Calculations on MgZr<sub>6</sub>Al [Cmmm] (Cmmm configuration) with PBEsol yield a density of states within about 0.4 eV of the Fermi level of 0.880 states/eV per atom and an energy relative to the P4/mmm order of -4.506 meV/atom. Calculations on a neutral In-on-Sc antisite in MgSc2InN [P4/mmm] (30-atom cell) with HSE06 yield a density of states within about 0.4 eV of the Fermi level of 0.142 states/eV per atom. With r²SCAN-L, we obtain for V<sub>2</sub>MoWS<sub>8</sub> [Pmm2] (at the lattice parameters of Ta<sub>2</sub>MoWS<sub>8</sub>) a density of states within about 0.4 eV of the Fermi level of 0.523 states/eV per atom. Calculations on neutral Al on the Nb site (next to 4 Nb and 12 V) in Nb<sub>3</sub>V<sub>8</sub>Al [P3m1] (periodic cell with 36 atoms) with r2SCAN yield a density of states within about 0.4 eV of the Fermi level of 1.134 states/eV per atom. With BLYP, we obtain for neutral Ti on the Ir site in TiIrP [Pnma] (periodic cell with 24 atoms) a density of states within about 0.4 eV of the Fermi level of 0.544 states/eV per atom. Calculations on Hf2Zr2MoWIr2 [P-4m2] with LDA yield a density of states within about 0.4 eV of the Fermi level of 0.730 states/eV per atom and an energy of mixing from HfZrMoIr and HfZrWIr in the F-43m structure of 0.125 meV/atom. Calculations on the neutral H interstitial in UCo<sub>2</sub>Si<sub>2</sub> [Fmmm] (periodic cell with 30 atoms) with r2SCAN yield a density of states within about 0.4 eV of the Fermi level of 0.603 states/eV per atom, a spin polarisation near the Fermi level of 17.93 %, a net spin moment of the cell of 8.337 μB and a largest spin moment on one atom of 2.117 μB. Calculations on Sc<sub>4</sub>Ag<sub>2</sub>ZnCd [C2/m] with r2SCAN yield a density of states within about 0.4 eV of the Fermi level of 0.817 states/eV per atom and an energy of mixing from Sc2AgZn and Sc2AgCd in the Pmma structure of 8.528 meV/atom. With PBEsol, we obtain for Mg<sub>3</sub>Hg<sub>3</sub>S<sub>4</sub>Se<sub>2</sub> [P4mm] a density of states within about 0.4 eV of the Fermi level of 0.238 states/eV per atom, a shear modulus (Hill average) of 32.06 GPa, a Young's modulus (Hill average) of 84.06 GPa, an elastic constant C11 of 127.5 GPa, an elastic constant C12 of 54.98 GPa and an elastic constant C13 of 50.08 GPa. With HISS, we obtain for C substituting for N (site 2 of 8) in Hf3Zr4TiN8 [P3m1] (4.17% C) a density of states within about 0.4 eV of the Fermi level of 0.196 states/eV per atom. With r2SCAN, we obtain for a neutral Pt vacancy in PtPd<sub>5</sub>Ag<sub>4</sub> [P4/mmm] (periodic cell with 40 atoms) a density of states within about 0.4 eV of the Fermi level of 0.671 states/eV per atom. Calculations on PbGe<sub>14</sub>Si [P3m1] (pressurized to 3 GPa) with r2SCAN yield a density of states within about 0.4 eV of the Fermi level of 0.102 states/eV per atom. With AM05, we obtain for epsilon-Ag3Sn [Pmmn] a density of states within about 0.4 eV of the Fermi level of 0.271 states/eV per atom. Calculations on the neutral O interstitial in Ru<sub>6</sub>IrAg [P4/mmm] (periodic cell with 32 atoms) with r2SCAN yield a density of states within about 0.4 eV of the Fermi level of 1.056 states/eV per atom. Calculations on an Al dopant on an In site (4-fold site) in ScIn<sub>2</sub>S<sub>4</sub> [Imma] (1/8 substitution) with r2SCAN yield a density of states within about 0.4 eV of the Fermi level of 0.310 states/eV per atom. With MS-PBEl, we obtain for RuCo [Pmma] a density of states within about 0.4 eV of the Fermi level of 1.031 states/eV per atom, a spin polarisation near the Fermi level of 9.53 % and a largest spin moment on one atom of 0.929 μB. With PBEsol+D3, we obtain for In3Al3N4As2 [P3m1] a density of states within about 0.4 eV of the Fermi level of 0.147 states/eV per atom. Calculations on a neutral Ru vacancy in Ti<sub>3</sub>MoRuCo [P4mm] (periodic cell with 24 atoms) with PBEsol yield a density of states within about 0.4 eV of the Fermi level of 0.937 states/eV per atom, a spin polarisation near the Fermi level of -0.65 %, a net spin moment of the cell of 0.926 μB and a largest spin moment on one atom of 0.406 μB. Calculations on a Zn dopant on a Cu site in BaNiCu<sub>2</sub> [R-3m] (1/16 substitution) with PBEsol yield a density of states within about 0.4 eV of the Fermi level of 0.629 states/eV per atom. Calculations on Ti<sub>2</sub>Al<sub>3</sub>Pt<sub>3</sub> [R-3m] (2/2 SL) with HSEsol (remark: doubtful: the average over energy may be far from the value at the Fermi level itself, and can even change the other way) yield a density of states within about 0.4 eV of the Fermi level of 0.466 states/eV per atom. With PBEsol, we obtain for Rh<sub>3</sub>Pt<sub>3</sub>Au<sub>2</sub>Zn<sub>4</sub> [I4/mmm] (under uniaxial strain of -1.6% in the [001] direction) a density of states within about 0.4 eV of the Fermi level of 0.716 states/eV per atom, an energy relative to the unstrained cell of 0.603 meV/atom and a uniaxial stress, positive in tension of -0.766 GPa. Calculations on a Pb dopant on an Ag site in Ba<sub>2</sub>AgO<sub>3</sub> [Immm] (11.1% Pb doping) with HISS yield a density of states within about 0.4 eV of the Fermi level of 0.057 states/eV per atom. Calculations on a Pt dopant on a Rh site in CaRh<sub>4</sub>P<sub>3</sub> [P4/mmm] (1/16 substitution) with PBEsol yield a density of states within about 0.4 eV of the Fermi level of 0.388 states/eV per atom. Calculations on a neutral Sn vacancy in CaIrSn [P31m] (periodic cell with 27 atoms) with rev-vdW-DF2 yield a density of states within about 0.4 eV of the Fermi level of 0.472 states/eV per atom. Calculations on neutral La on the Au site in La<sub>3</sub>Rh<sub>7</sub>Au<sub>2</sub> [C2/m] (periodic cell with 36 atoms) with PBEsol yield a density of states within about 0.4 eV of the Fermi level of 0.704 states/eV per atom. With HSE06, we obtain for neutral Ca on the Al site (next to 10 Al) in CaRhAl<sub>11</sub> [P-1] (periodic cell with 26 atoms) a density of states within about 0.4 eV of the Fermi level of 0.323 states/eV per atom. With AM05, we obtain for a Re dopant on a Fe site in α-iron disilicide (1/8 substitution) a density of states within about 0.4 eV of the Fermi level of 0.345 states/eV per atom. Calculations on Mg<sub>5</sub>InY<sub>8</sub>Ga<sub>2</sub> [P4/mmm] (intermediate pair configuration) with HSE06 yield a density of states within about 0.4 eV of the Fermi level of 0.608 states/eV per atom. Calculations on a neutral Au-on-Mg antisite in BaMgAu [P-6m2] (24-atom cell) with MS0 yield a density of states within about 0.4 eV of the Fermi level of 0.692 states/eV per atom. With HSE06, we obtain for TaNb<sub>3</sub>Se<sub>3</sub>S<sub>3</sub> [Pm] a density of states within about 0.4 eV of the Fermi level of 0.307 states/eV per atom and an energy of mixing from Nb4Se3S3 and Ta4Se3S3 in the Pm structure of -7.210 meV/atom. Calculations on ScMo<sub>2</sub>B<sub>6</sub> [P6/mmm] with HSE06 yield a density of states within about 0.4 eV of the Fermi level of 0.325 states/eV per atom, a shear modulus (Hill average) of 210.2 GPa, a Young's modulus (Hill average) of 506.5 GPa, an elastic constant C11 of 626.6 GPa, an elastic constant C12 of 109.4 GPa and an elastic constant C13 of 179.1 GPa. Calculations on Ta<sub>2</sub>NbN<sub>3</sub> [P-62c] with LDA yield a density of states within about 0.4 eV of the Fermi level of 0.142 states/eV per atom and an energy of mixing from TaN and NbN in the P-62m structure of 6.116 meV/atom.